| Formula | Space group | System | Theory | Remark | Energy of substitution [eV] |
|---|---|---|---|---|---|
| WSi2C3 | #156 | N-for-C substitution (N_C) (next to 4 Si), substitution level 1/12 | BEEF-vdW | doubtful: it includes the strain energy of another functional's geometry | -1.16 |
| TiVSn2Se8 | P1 | As substituting for Se (site 6 of 8), 1 in 16 | HSE06+D3(BJ) | doubtful: it includes the strain energy of another functional's geometry | 1.21 |
| AlScO3 perovskite | - | Fe-for-Al substitution (Fe_Al), substitution level 1/8 | r2SCAN | - | 4.61 |
| SnY3Te2 | #12 | Bi-for-Y substitution (Bi_Y) (site 2 of 2), substitution level 1/15 | LDA | doubtful: it includes the strain energy of another functional's geometry | 2.76 |
| stannite CdCu2SiTe4 | #121 | Zn-for-Cu substitution (Zn_Cu), substitution level 1/8 | mBEEF | doubtful: it includes the strain energy of another functional's geometry | 0.37 |
| Ca3N | #193 | C-for-N substitution (C_N), substitution level 1/6 | r2SCAN | - | 3.18 |
| Ag3Pt | #221 | Lu-for-Pt substitution (Lu_Pt), substitution level 1/8 | PET-MAD-S 1.6 (machine-learned potential) | - | -0.76 |
| CuIr4La2P3 | #115 | Lu-for-La substitution (Lu_La), substitution level 1/6 | rev-vdW-DF2 | doubtful: it includes the strain energy of another functional's geometry | 0.36 |
| L21 AlRu2Nb | - | Cr-for-Al substitution (Cr_Al), substitution level 1/8 | HSE06 | - | 3.21 |
| Ge2Si5C | #8 | Sn-for-Si substitution (Sn_Si) (site 4 of 5), substitution level 1/30 | HSE06 | - | 0.17 |
| InAgSTe | #24 | Al-for-In substitution (Al_In), substitution level 1/8 | HSE06 | doubtful: it includes the strain energy of another functional's geometry | -0.79 |
| PdPt2Ti2 | #127 | Ir-for-Pt substitution (Ir_Pt), substitution level 1/12 | SevenNet-l3i5 (machine-learned potential) | - | 0.13 |
| Zn4CuCa2Si3 | #21 | Sb-for-Si substitution (Sb_Si) (4-fold site), substitution level 1/9 | BEEF-vdW | - | -0.20 |
| Y4AsP2Se | #10 | Te-for-Se substitution (Te_Se), substitution level 1/4 | GAM | doubtful: it includes the strain energy of another functional's geometry | 1.21 |
| Al3In4P4As3 | #8 | S-for-As substitution (S_As) (site 2 of 3), substitution level 1/9 | SevenNet-0 (machine-learned potential) | - | -0.66 |
| Nb3Te4 | #176 | Zr-for-Nb substitution (Zr_Nb), substitution level 1/12 | PET-OMat-S (machine-learned potential) | - | -0.94 |
| Pt2Ge | #157 | Au-for-Pt substitution (Au_Pt) (11-fold site), substitution level 1/18 | PET-OMat-S (machine-learned potential) | - | 0.43 |
| SnZnCu2S4 | #121 | Y-for-Sn substitution (Y_Sn), substitution level 1/4 | PET-OMAD-S (machine-learned potential) | - | -2.99 |
| Al3Pt5 | #55 | Co-for-Pt substitution (Co_Pt) (next to 5 Al and 7 Pt), substitution level 1/20 | PET-OMat-S (machine-learned potential) | - | 0.88 |
| Ag2CdZn3Ga2S8 | P1 | Ge substituting for Ga (site 2 of 2), 1 in 4 | SevenNet-l3i5 (machine-learned potential) | - | 1.17 |
| PbLi2F6 | #146 | Mg-for-Li substitution (Mg_Li) (site 1 of 2), substitution level 1/8 | r2SCAN+rVV10 | - | -2.01 |
| ZnRhHf4 | #123 | Nb-for-Hf substitution (Nb_Hf) (13-fold site), substitution level 1/16 | rev-vdW-DF2 | doubtful: it includes the strain energy of another functional's geometry | 0.64 |
| Nb3Ti13 | #38 | Mo-for-Ti substitution (Mo_Ti) (site 1 of 7), substitution level 1/26 | r2SCAN | - | -0.20 |
| Co2CuTe4 | #141 | Sb-for-Te substitution (Sb_Te), substitution level 1/16 | r2SCAN+SOC | doubtful: it includes the strain energy of another functional's geometry | 0.52 |
| Ga4CuPt3Y2 | #21 | Hf-for-Y substitution (Hf_Y), substitution level 1/6 | r2SCAN | - | 1.67 |
| Zn3Pd5Sr4 | #187 | Hg-for-Zn substitution (Hg_Zn) (site 2 of 2), substitution level 1/9 | OFR2 | doubtful: it includes the strain energy of another functional's geometry | -0.09 |
| D024 TiPd3 | P63/mmc | Sn substituting for Ti (site 2 of 2), 1 in 12 | r2SCAN+SOC | doubtful: it includes the strain energy of another functional's geometry | 0.65 |
| Heusler AlCo2Nb | - | Ag-for-Nb substitution (Ag_Nb), substitution level 1/8 | SevenNet-l3i5 (machine-learned potential) | - | 1.43 |
| CuSr2O3 | #71 | Si-for-Cu substitution (Si_Cu), substitution level 1/5 | HSE06 | doubtful: it includes the strain energy of another functional's geometry | -3.81 |
| Cd3Hg2Te5 | Cm | As substituting for Te (site 2 of 5), 1 in 15 | AM05 | doubtful: it includes the strain energy of another functional's geometry | 1.09 |
| AlLiCs2Cl6 | #225 | Pb-for-Al substitution (Pb_Al), substitution level 1/4 | mBEEF | doubtful: it includes the strain energy of another functional's geometry | 2.95 |
| ScBr2I | C2/m | Y substituting for Sc, 1 in 8 | rVV10 | - | -0.61 |